First-principles data

* orthorhombic ScInN2 (space group Pna21, #33): PBEsol, with the gap widened to HSE06's ion-clamped dielectric constant (E_g increased to the HSE06 value) 5.8, static dielectric constant ε_0 with a scissor correction to the HSE06 gap 12.0
* spinel cadmium aluminum oxide (space group Fd-3m, #227): PBEsol, with the gap widened to HSE06's ion-clamped dielectric constant (E_g increased to the HSE06 value) 3.3, static dielectric constant ε_0 with a scissor correction to the HSE06 gap 8.8